Calculated properties

| crystal | symmetry | functional | result |
|---|---|---|---|
| Ag3CuAl2 | P4mm | DFT (PBEsol) | unit cell volume (Z = 1) 91.35 Å³ |
| NbV2Si | Ama2 | r2SCAN+SOC | volume of the conventional unit cell 225.7 Å³; number of atoms in the cell 16 |
| Ba2TiSnO6 | Pmm2 | BLYP | unit cell volume 146.3 Å³; number of atoms in the cell 10; volume per atom 14.63 Å³ |
| Nb2WTiO8 | Cmmm | DFT (PBEsol) | volume of the conventional unit cell (Z = 2) 269.0 Å³ |
| Cr2MnB4 | Immm | DFT (PBEsol) | unit cell volume 108.6 Å³; number of formula units Z 2 |
| AgCd2AlS4 | Cmmm | r2SCAN+rVV10 | cell volume V (16 atoms) 299.4 Å³; volume per atom 18.71 Å³ |
| ordered W0.5Mo0.5Te2 | P-6m2 | rev-vdW-DF2 | conventional cell volume 152.2 Å³; number of atoms in the cell 6; volume per atom 25.37 Å³ |
| NaCr4VS8 | Cm | r2SCAN meta-GGA | unit cell volume 513.2 Å³; number of atoms in the cell 28; volume per atom 18.33 Å³ |
| Mg3Hg3S2Te4 | P3m1 | r2SCAN meta-GGA | unit cell volume (Z = 1) 372.4 Å³ |
| Ag2PbGeS4 | Ama2 | HSE06 hybrid DFT | unit cell volume (32 atoms) 748.8 Å³ |
| BaPbTi2O6 | I4mm | DFT (PBEsol) | unit cell volume 251.6 Å³; number of formula units Z 2 |
| CsCd2Br5 | P31m | r2SCAN meta-GGA | cell volume (8 atoms) 297.5 Å³ |
| Li2TlDyO4 | I-4m2 | r2SCAN meta-GGA | cell volume V 191.5 Å³; number of formula units Z 2 |
| Nb3TiO8 | C2/m | SevenNet-l3i5 (machine-learned potential) | conventional cell volume 285.8 Å³; number of formula units Z 2; volume per atom 11.91 Å³ |
| Ca6MgCd2 | Immm | r2SCAN meta-GGA | cell volume (36 atoms) 1252 Å³ |
| Sc4PtCu2Ga | R-3m | HSE06 hybrid DFT | unit cell volume (hexagonal axes, Z = 3) 428.1 Å³; volume per atom 17.84 Å³ |